First-principles data

According to HISS, MgZrIrMn (F-43m) (remark: another spin order may be lower) has a net moment m per formula unit of 4.0 μB.

At the r2SCAN level, CdBe3Te4 (cadmium beryllium telluride) (I-42m) shows a net magnetic moment of 0.00 μB per formula unit.